DFT results

[PBE] KCuSe (Pnma): volume of the unit cell (12 atoms) = 405.1 Å³
[PET-OMAD-S (machine-learned potential)] RbCsAu₄As₂ (F222) (remark: doubtful: it relaxed to a cell whose proportions differ from the given one's by over 8%): volume of the unit cell = 1023 Å³, number of formula units Z = 4
[r2SCAN] Hf2TiO6 (Cc): volume of the unit cell = 392.8 Å³, number of formula units Z = 4
[r2SCAN] CsKHf₄Sb₄ON (P4/mmm): volume of the unit cell = 328.8 Å³, number of formula units Z = 1, volume per atom = 27.40 Å³
[r2SCAN] MgPd₅Ag₄ (P4/mmm): volume of the unit cell (Z = 1) = 159.8 Å³
[PW91] Cu (Fm-3m): volume of the unit cell (4 atoms) = 46.88 Å³
[PET-MAD-S 1.6 (machine-learned potential)] Th3Al2 (P4/mbm): volume of the unit cell = 276.7 Å³, number of atoms in the cell = 10, volume per atom = 27.67 Å³
[r2SCAN] CrFeCo₁₄ (P4/mmm): volume of the unit cell = 176.5 Å³, number of atoms in the cell = 16
[SCAN] InNiSb (F4̄3m): volume of the unit cell (Z = 4) = 236.6 Å³
[r2SCAN] Ti₅Sn₄ (P6₃/mcm): volume of the unit cell = 342.9 Å³, number of formula units Z = 2, volume per atom = 19.05 Å³
[PBEsol] CdHg₇Te₈ (R3m): volume of the unit cell (hexagonal axes) = 1658 Å³, number of formula units Z = 3, volume per atom = 34.55 Å³
[r2SCAN] InTiS2 (R-3m): volume of the unit cell (hexagonal axes, 12 atoms) = 256.3 Å³